Calculated properties

Compound, Space group, Functional, Result
(ClO2)NbF6, Pmmn, r2SCAN+rVV10 shifted to the HSE06 gap, "E_onset (direct absorption, α = 1/μm) 4.43 eV; computed blueshift of the absorption onset from the bandgap 0.05 eV; E_onset (direct absorption, α = 10/μm) 4.43 eV; α_direct at λ = 589 nm 0.00 per μm; maximum theoretical PV efficiency for a 0.5-micrometer-thick absorber (direct absorption only) 0.0 %"
Rh4InAs3, Imm2, r²SCAN, ε_2^inter(3 eV) 14; ε_2^inter(5 eV) 13
WPd6Zn, P4/mmm, HSE06, computed VBM–CBM gap 0.00 eV
CaF2-type NiSi2, -, HISS, min. optical phonon freq. at Γ (imag. as negative) 327.4 cm-1
Fe2Ru3CoAl6, Amm2, r2SCAN+rVV10, magnetic moment per atom 0.30 Bohr magnetons per atom
RbSiNH4F14, I-4, evGW0 from r2SCAN, smallest direct gap from eigenvalue self-consistent GW0 11.38 eV
SbRhF6, R-3, SevenNet-0 (machine-learned potential), average volume per atom 14.9 Å3/atom
CoPdSn2, P-3m1, vdW-DF, average volume per atom 20.2 Å3/atom